DFT results

[r²SCAN] Gd2Co2Ru3Ga9 in I4/mmm: E_form = -0.42 eV atom⁻¹
[revPBE] B2 rhodium aluminide in Pm-3m: average DOS within approximately ±0.2 eV of the Fermi level = 0.258 states/eV per atom, Fermi-surface average of vF = 5.293 10⁵ m/s, direction-averaged ωp = 4.931 eV, bulk resistivity × MFP, directional mean = 16.94 10⁻¹⁶ Ω m²
[HSE] CsZnBrCl3 in P1: computed band gap = 3.48 eV
[r²SCAN+D4] bismuth tellurium iodide (BiTeI) in P3m1: mass per unit volume = 6.57 g/cm3, formation energy ΔEcp relative to the most competing phases = -31 meV per atom [experiment: density 6.91 g/cm³]
[GGA-PBEsol] Heusler LiAg2Sn in Fm-3m: elastic tensor component C44 = 47.28 GPa, ν_VRH = 0.371
[r²SCAN+rVV10] RbAu2Br3 in Imm2: mass per unit volume = 6.15 g/cm3, formation energy ΔEcp relative to the most competing phases = 134 meV per atom, cohesive energy = 2.82 eV atom⁻¹
[r²SCAN] CsAcAu2Hg2 in P-3m1: average volume per atom = 32.6 Å³ per atom
[r²SCAN+rVV10] Au2O2(NO3) in C2/m: average volume per atom = 15.5 Å³ per atom